DFT results

formula	symmetry	theory	result
Y3PdAg2	P4/mmm	MACE-MPA-0 (machine-learned potential)	conventional cell volume 141.2 Å³; number of atoms in the cell 6; volume per atom 23.53 Å³
hcp indium	P63/mmc	LDA	conventional cell volume (2 atoms) 50.07 Å³
Cs2Sr2U2O9	P-3m1	r2SCAN	conventional cell volume (15 atoms) 262.7 Å³; volume per atom 17.51 Å³
RuPd2PtGe2	P-4m2	vdW-DF3-opt1	conventional cell volume 93.36 Å³; number of atoms in the cell 6
LiO	C2/m	PET-OMat-S+D3(BJ) (machine-learned potential)	conventional cell volume 69.32 Å³; number of atoms in the cell 8
Sr4LiAg3Te4F4	I-42m	r2SCAN	conventional cell volume (32 atoms) 723.0 Å³; volume per atom 22.59 Å³
C7H14NNaO9P2	P-1	r2SCAN+rVV10	conventional cell volume 617.4 Å³; number of atoms in the cell 68
Sc3Mg2Hf2	Cmmm	r2SCAN	conventional cell volume (Z = 2) 328.7 Å³
RbGaF3	P-1	r2SCAN	conventional cell volume (10 atoms) 188.6 Å³
RbCuF5	P4/mmm	r2SCAN	conventional cell volume (7 atoms) 114.9 Å³; volume per atom 16.42 Å³
Ag3NO3S	R3c	PBE0+SOC	conventional cell volume (hexagonal axes) 716.1 Å³; number of atoms in the cell 48
Cs2Sn2Cl3Br3	Pmm2	PET-MAD-S 1.6+D3(BJ) (machine-learned potential)	conventional cell volume 363.9 Å³; number of formula units Z 1
AgIn2BiS2	I-4m2	PBEsol	conventional cell volume (12 atoms) 337.1 Å³; volume per atom 28.09 Å³
Ti6PdSn2	P-62m	MACE-MPA-0 (machine-learned potential)	conventional cell volume 162.0 Å³; number of formula units Z 1
LuPt2Si	Pnma	r2SCAN	conventional cell volume 269.3 Å³; number of formula units Z 4; volume per atom 16.83 Å³
rhombohedral ScCuO2	-	PET-OMAD-S (machine-learned potential)	conventional cell volume (hexagonal axes) 150.6 Å³; number of atoms in the cell 12; volume per atom 12.55 Å³